ErPt3 (space group Pm-3m) | r2SCAN | DOS at E_F 0.72 per eV per atom
IrPTe (space group Pbca, #61), electrons | HSE06 + SOC | 600 K Seebeck coefficient when doped to 1e+18 carriers per cubic centimeter -571 uV/K | 600 K Seebeck coefficient when doped to 1e+19 carriers per cubic centimeter -374 uV/K | 600 K Seebeck coefficient when doped to 1e+20 carriers per cubic centimeter -188 uV/K | 600 K Seebeck coefficient when doped to 1e+21 carriers per cubic centimeter -67 uV/K
KGdS2 (space group R-3m) | r2SCAN+rVV10 | conduction-band effective mass 0.68 m_0
TiNb14Ir (space group Cmmm, #65) | r2SCAN | DOS at E_F 1.16 per eV per atom